crystal & symmetry & theory & result \\
\hline
SrTiO₃ & P4mm & r²SCAN & volume of the unit cell (5 atoms) 59.75 Å³; volume per atom 11.95 Å³ \\
HfPt2 & P63/mmc & GGA-PBE & volume of the unit cell (Z = 2) 104.3 Å³; volume per atom 17.39 Å³ \\
HfCuPb & Pnma & r²SCAN & volume of the unit cell 232.2 Å³; number of atoms in the cell 12 \\
LiCuVO₄ & Imma & PBE+D3 & volume of the unit cell (Z = 4) 285.9 Å³ \\
Ti₄O₃N & Pm-3m & r²SCAN & volume of the unit cell 77.44 Å³; number of formula units Z 1; volume per atom 9.680 Å³ \\
AlPS₄ & P222 & r²SCAN+D3(BJ) & volume of the unit cell 300.5 Å³; number of formula units Z 2 \\
Ga₄TeSe₃ & Cm & r²SCAN+D3(BJ) & volume of the unit cell 833.1 Å³; number of formula units Z 4; volume per atom 26.03 Å³ \\
ScPtSi & P-62m & r²SCAN & volume of the unit cell (9 atoms) 145.8 Å³ \\
zinc-blende GaN & F-43m & revTPSS & volume of the unit cell 92.07 Å³; number of atoms in the cell 8; volume per atom 11.51 Å³ \\
CuCd₂GaS₄ & I-42m & HSE & volume of the unit cell (16 atoms) 354.1 Å³ \\
SbS₂ & C2 & r²SCAN+D3(BJ) & volume of the unit cell 573.0 Å³; number of atoms in the cell 24 \\
IrCuSi₂ & C2/m & r²SCAN & volume of the unit cell (160 atoms) 2235 Å³ \\